DFT results

Within r2SCAN meta-GGA, RbBe$_2$InF$_8$ (C2/m, No. 12) is found to have an effective electron mass in the b direction of 0.76 m_0, an electron effective mass along [100] of 0.84 m_0 and an effective mass of electrons along the ab-plane normal of 1.4 m_0.

GaSeS (P1) was studied in r2SCAN+rVV10, where its electron effective mass at 18° from [11$\bar{1}$] equals 0.19 m_0, its m$_n$* at 25° to the bc-plane normal equals 0.64 m_0 and its electron effective mass at 10° from [1$\bar{1}$$\bar{1}$] equals 0.81 m_0.

ZnIn$_2$SeS$_3$ (P2/m, No. 10) was studied in r2SCAN+rVV10, where its electron m* at 4° relative to the a–b plane normal equals 0.21 m_0 and its electron effective mass perpendicular to that direction equals 0.18 m_0.

Tl$_2$ZnFeF$_6$ (Immm, No. 71) was studied in r2SCAN+U, where its electron effective mass along [100] equals 0.51 m_0, its effective electron mass in the b direction equals 0.54 m_0 and its electron effective mass along [001] equals 0.54 m_0.

Ba(OCN)I (Pnma) was studied in r2SCAN meta-GGA, where its effective electron mass in the b direction equals 0.48 m_0, its electron effective mass along [001] equals 1.3 m_0 and its electron effective mass along [100] equals 1.3 m_0.

Within r2SCAN meta-GGA, Li2NpPbSe4 (P2/m) is found to have an effective electron mass in the b direction of 3.8 m_0.

Within r2SCAN+rVV10, KSrI$_2$Br (Cmcm, No. 63) is found to have an electron effective mass along [100] of 0.36 m_0, an effective electron mass in the b direction of 0.72 m_0 and an electron effective mass along [001] of 1.5 m_0.

Within r2SCAN meta-GGA, BaAg(SeO$_4$)$_2$ (P$\bar{1}$, No. 2) is found to have an effective mass of electrons at an angle of 9° to the crystallographic a axis of 7.0 m_0.

C$_4$H$_{16}$B$_5$NO$_{11}$ (P1, No. 1) was studied in r2SCAN+rVV10, where its electron effective mass at 7° from [01$\bar{1}$] equals 0.67 m_0, its effective mass of electrons at an angle of 16° to the crystallographic a axis equals 0.73 m_0 and its electron effective mass at 4° from [1$\bar{1}$$\bar{1}$] equals 0.81 m_0.

K5SnSb3 (P21/c) was studied in r2SCAN+rVV10, where its effective electron mass in the b direction equals 0.74 m_0, its effective mass of electrons along the ab-plane normal equals 1.6 m_0 and its electron effective mass along [100] equals 14 m_0.

Mg$_2$NbVO$_6$ (R3, No. 146) was studied in r2SCAN+U, where its electron eff. mass (ab plane) equals 10 m_0 and its electron effective mass along [001] equals 6.5 m_0.

Within r2SCAN+U+rVV10, RbLiVCl6 (P312) is found to have an electron eff. mass (ab plane) of 16 m_0 and an electron effective mass along [001] of 20 m_0.

Within r2SCAN+rVV10, SrCaMnSe3 (Cmcm) is found to have an electron effective mass along [100] of 0.46 m_0, an effective electron mass in the b direction of 0.77 m_0 and an electron effective mass along [001] of 0.85 m_0.

Within r2SCAN+U, Ba$_8$FeNb$_6$O$_{24}$ (C2/m, No. 12) is found to have an effective electron mass in the b direction of 0.90 m_0 and an electron effective mass along [100] of 2.6 m_0.

CsK$_2$InBr$_4$ (P2/m, No. 10) was studied in r2SCAN+rVV10, where its effective electron mass in the b direction equals 0.50 m_0, its electron effective mass m$_e$* at 5° from c equals 0.68 m_0 and its m$_n$* at 5° to the bc-plane normal equals 1.2 m_0.

Within r2SCAN meta-GGA, CdHf(PO$_4$)$_2$ (C2/m, No. 12) is found to have an electron effective mass at 17° from [101] of 0.52 m_0, an electron effective mass at 8° from [10$\bar{1}$] of 0.71 m_0 and an effective electron mass in the b direction of 0.77 m_0.

Within r2SCAN+rVV10, KNpH$_2$Cl$_8$ (P$\bar{1}$, No. 2) is found to have an electron effective mass m$_e$* at 3° from c of 17 m_0 and an effective mass of electrons at an angle of 2° to the crystallographic a axis of 27 m_0.

Fe$_5$Nb(PO$_4$)$_6$ (P1, No. 1) was studied in r2SCAN+U, where its electron effective mass at 2° from [111] equals 13 m_0, its electron effective mass at 19° from [10$\bar{1}$] equals 29 m_0 and its electron effective mass at 12° from [1$\bar{1}$0] equals 32 m_0.

Li8Mn2Pa2O11 (P1) was studied in r2SCAN+U, where its m$_n$* at 16° to the bc-plane normal equals 2.6 m_0, its effective electron mass along a direction 14° from [010] equals 4.7 m_0 and its electron m* at 9° relative to the a–b plane normal equals 16 m_0.

K$_3$Ho(PO$_4$)$_2$ (P2$_1$/m, No. 11) was studied in r2SCAN meta-GGA, where its effective electron mass in the b direction equals 0.54 m_0, its m$_n$* at 13° to the bc-plane normal equals 0.60 m_0 and its electron effective mass m$_e$* at 13° from c equals 0.62 m_0.

Rb$_2$TcBr$_5$Cl (I4mm, No. 107) was studied in r2SCAN+rVV10, where its electron eff. mass (ab plane) equals 2.6 m_0 and its electron effective mass along [001] equals 1.4 m_0.

Within r2SCAN meta-GGA, Na$_3$Np$_2$TaN$_6$ (C2/m, No. 12) is found to have an effective electron mass in the b direction of 0.61 m_0, an effective mass of electrons at an angle of 6° to the crystallographic a axis of 1.4 m_0 and an electron m* at 6° relative to the a–b plane normal of 8.8 m_0.

FrCr$_5$Se$_8$ (C2/m, No. 12) was studied in r2SCAN meta-GGA, where its electron effective mass at 20° from [101] equals 0.70 m_0, its effective electron mass in the b direction equals 1.4 m_0 and its electron effective mass at 19° from [10$\bar{1}$] equals 6.3 m_0.

Within r2SCAN meta-GGA, CaTeO3 (Pnma) is found to have an effective electron mass in the b direction of 0.85 m_0, an electron effective mass along [100] of 1.4 m_0 and an electron effective mass along [001] of 4.6 m_0.

ordered Cs$_{0.5}$K$_{0.5}$B$_4$O$_6$F (P321, No. 150) was studied in r2SCAN meta-GGA, where its electron eff. mass (ab plane) equals 0.60 m_0 and its electron effective mass along [001] equals 0.48 m_0.

CsCePo$_2$ (R$\bar{3}$m, No. 166) was studied in r2SCAN+rVV10, where its electron eff. mass (ab plane) equals 14 m_0.

Within r2SCAN+rVV10, Cs$_4$TlI$_5$ (I4, No. 79) is found to have an electron effective mass along [001] of 0.21 m_0.

Within r2SCAN+rVV10, C$_{14}$H$_{17}$BrN$_2$ (P2$_1$, No. 4) is found to have an effective electron mass in the b direction of 2.5 m_0, an electron effective mass along [100] of 3.7 m_0 and an effective mass of electrons along the ab-plane normal of 13 m_0.

ordered Hf$_{0.5}$Ti$_{0.5}$RhSb (Pm, No. 6) was studied in r2SCAN meta-GGA, where its effective mass of electrons along the ab-plane normal equals 0.60 m_0, its effective electron mass in the b direction equals 1.0 m_0 and its electron effective mass along [100] equals 1.1 m_0.

GdMnGe$_2$O$_7$ (Cmme, No. 67) was studied in r2SCAN+U, where its electron effective mass along [001] equals 4.9 m_0, its electron effective mass along [100] equals 24 m_0 and its effective electron mass in the b direction equals 44 m_0.

KBa$_4$Ti$_5$O$_{14}$F (P4/mmm, No. 123) was studied in r2SCAN meta-GGA, where its electron eff. mass (ab plane) equals 0.62 m_0 and its electron effective mass along [001] equals 5.3 m_0.

SrCoPuO6 (P-31c) was studied in r2SCAN+U, where its electron eff. mass (ab plane) equals 6.7 m_0 and its electron effective mass along [001] equals 21 m_0.